Formula, Symmetry, Case, Method, Remark, Seebeck coefficient at 600 K (doping 1e+18 per cm³) [μV/K], Seebeck coefficient at 600 K (doping 1e+19 per cm³) [μV/K], Seebeck coefficient at 600 K (doping 1e+20 per cm³) [μV/K], Seebeck coefficient at 600 K (doping 1e+21 per cm³) [μV/K]
NaSi3BO8, P-1, holes, HSE06 + SOC, "The holes are so heavy that they may hop rather than move in bands, which the calculation assumes", 800, 602, 404, 207
orthorhombic MgS₃Zn₂, Imm2, holes in the valence band, HSE06 + SOC, -, 709, 511, 316, 142
1T-Te₂Zr, -, n-type carriers, HSE06 + SOC, -, -29, -29, -33, -46
monoclinic Ag₅Ba₂LaSe₆, C2/m, n-type carriers, HSE06 + SOC, -, -561, -363, -170, -41
tetragonal Ca₄SSb₂, I4̄2d, n-type carriers, r2SCAN + SOC, "The undoped crystal's own electrons and holes change the coefficient by 10 μV/K or more up to 10¹⁸ per cm³ at 900 K, and the second set's often at heavier doping and lower temperature too. Those values hang on the gap, and on giving electrons and holes the same relaxation time. r2SCAN usually makes a gap too narrow. HSE06 gives these bands a gap of 1.60 eV", -730, -532, -339, -167
tetragonal Hf₂N₂O, I4/mmm, n-type carriers, HSE06 + SOC, -, -559, -361, -166, -27
monoclinic Al₄CdO₇, C2/c, holes in the valence band, HSE06 + SOC, -, 718, 520, 320, 108
Cu2GeO3, Imm2, holes, HSE06 + SOC, -, 768, 570, 373, 193